Q: What does r²SCAN+U give for monoclinic Rb2NaUBr6 [P21/c]?
A: The conduction-band density-of-states effective mass is 16 mₑ, the N_c at 300 K is 1.6e+21 per cm³, the energy distance to the next-lowest conduction band with the same spin orientation is 0.00 eV, the spin splitting between the conduction band edges is 0.16 eV, the m*_DOS,h is 25 mₑ and the effective density of states in the valence band at 300 K is 3.2e+21 per cm³.

Task: estimate the r²SCAN+rVV10 result for rhombohedral RbIBrF [R3m].
Answer: conduction-band density-of-states effective mass 0.80 mₑ, N_c at 300 K 1.8e+19 per cm³, E_CB2 − E_CB1 3.11 eV, effective hole mass 3.4 mₑ, m*_DOS,h 5.5 mₑ and effective density of states in the valence band at 300 K 3.3e+20 per cm³